Within HSE06, ZnTe (zinc telluride) (space group P6422) is found to have a volume of the unit cell of 156.6 Å³ and a number of formula units Z of 3.
Zn2InP2 (space group I4/mmm) was studied in HSEsol+SOC, where its volume of the unit cell equals 189.9 Å³ and its number of atoms in the cell equals 10.
Within optB88-vdW, Ba6ZrS8 (space group Fm-3m) is found to have a volume of the unit cell of 2018 Å³ and a number of formula units Z of 4.
Within GAM, BaLa (space group P-6m2) is found to have a volume of the unit cell of 102.1 Å³ and a number of atoms in the cell of 2.